- Mn₂MoAl (P4/mmm, No. 123): r²SCAN mean net atomic charge of Mn from Bader analysis -0.08 e, mean net atomic charge of Mo from Bader analysis -0.21 e, mean net atomic charge of Al from Bader analysis 0.37 e
- CaAs₂O₆ (P3̄1m, No. 162): r²SCAN shifted to the HSE06 gap refractive index extrapolated to infinite wavelength 1.81, high-frequency dielectric constant ε∞ 3.27, index of refraction at 589 nm 1.83, double refraction at long wavelengths 0.053, birefringence at 589 nm 0.057, Abbe value 57 [observed: refractive index = 1.629 (at 589 nm, least principal value)]
- NbPOCl8 (Pnma): r²SCAN + spin-orbit coupling VB spin splitting 0.00 meV, spin-splitting coefficient αVB 0.00 eV Å, conduction band spin-splitting energy 0.00 meV, spin-splitting coefficient αCB 0.00 eV Å
- Sr₃Ca₄Ag₄ (Immm, No. 71): r²SCAN interband imaginary permittivity ε″ at 3 eV 2.8, interband imaginary permittivity ε″ at 5 eV 2.4
- KNa3Se2 (P-4m2): DSH computed band gap 3.96 eV
- NaSrHgBi (P4₂/mmc, No. 131), temperature: 300, bands: hse06, carriers: holes, doping: 19: strained cells' levels (r²SCAN, without spin-orbit coupling) hole deformation potential 2.5 eV
- LiB2C5N (Amm2): r²SCAN density ρ 2.15 g cm⁻³, decomposition energy (negative if stable) 66 meV per atom, cohesive energy per atom 6.70 eV atom⁻¹
- glassy Sb₁₅Te₁₀Se₇₅: r²SCAN+rVV10 (remark: a learned potential made the glass; its conductivities tend to be high) glass-limit thermal conductivity at 300 K from Cahill's formula 0.24 W/(m·K), Cahill-Pohl minimum thermal conductivity at high temperature 0.24 W/(m·K), longitudinal wave velocity 2.08 km/s, transverse sound velocity vt 1.11 km/s